Tl$_2$Ca$_2$PuO$_6$ (C2/m, monoclinic) / r2SCAN meta-GGA / magnetic moment: 2.00 μB/formula unit
ScZn$_2$Ga$_3$ (P4mm, tetragonal) / r2SCAN meta-GGA / magnetic moment per formula unit: 0.00 μB
KTlSn2S6 (P1) / r2SCAN+rVV10 / magnetic moment: 0.00 μB/formula unit
CaLaCo$_4$Ge$_4$ (P4/mmm, tetragonal) / r2SCAN meta-GGA / net magnetisation per formula unit: 0.00 Bohr magnetons